Calculated properties

Within PET-OMat-S (machine-learned potential), La3Al (No. 221) is found to have a unit cell volume of 123.4 Å³ and a number of atoms in the cell of 4. Within r2SCAN, Sc3Ni2Al (No. 227) is found to have a unit cell volume of 1610 Å³, a number of atoms in the cell of 96 and a volume per atom of 16.77 Å³. HgZn3S3Se (No. 160) was studied in PBEsol, where its unit cell volume (hexagonal axes) equals 513.9 Å³ and its number of atoms in the cell equals 24. Within r²SCAN+rVV10, Ag2TeS3 (No. 9) is found to have a unit cell volume of 541.9 Å³, a number of formula units Z of 4 and a volume per atom of 22.58 Å³. cubic AlN (No. 216) was studied in PBEsol, where its unit cell volume (Z = 4) equals 83.89 Å³. Within r2SCAN, orthorhombic Lu2Mo3O12 is found to have a unit cell volume of 1356 Å³, a number of atoms in the cell of 68 and a volume per atom of 19.94 Å³. PtAg2H2 (No. 63) was studied in r²SCAN+rVV10, where its unit cell volume (20 atoms) equals 239.6 Å³. FeVP2O8F2 (P-1) was studied in PET-OMat-S (machine-learned potential), where its unit cell volume equals 173.5 Å³ and its number of formula units Z equals 1. HfTi2Ru3 (P4/mmm) was studied in r2SCAN, where its unit cell volume (6 atoms) equals 91.44 Å³. Within PBEsol, alpha-Sn is found to have a unit cell volume of 279.7 Å³ and a number of atoms in the cell of 8. Li2LaAlO4 (No. 121) was studied in MACE-MPA-0 (machine-learned potential), where its unit cell volume equals 185.1 Å³, its number of atoms in the cell equals 16 and its volume per atom equals 11.57 Å³. Within PET-OMAD-S (machine-learned potential), CdPbSe2 (No. 123) is found to have a unit cell volume of 102.0 Å³ and a number of formula units Z of 1. Cs2SnO2 (P212121) was studied in r²SCAN+rVV10, where its unit cell volume equals 535.4 Å³, its number of atoms in the cell equals 20 and its volume per atom equals 26.77 Å³. Within PET-OMat-S (machine-learned potential), Bi2Te3 (No. 43) (remark: doubtful: it relaxed to a cell whose proportions differ from the given one's by over 8%) is found to have a unit cell volume of 1563 Å³ and a number of formula units Z of 8. Li2AgPSe3S (No. 8) was studied in PBEsol, where its unit cell volume (16 atoms) equals 345.7 Å³. Within r2SCAN, Ti15NbN16 (No. 229) is found to have a unit cell volume (Z = 2) of 611.8 Å³ and a volume per atom of 9.560 Å³.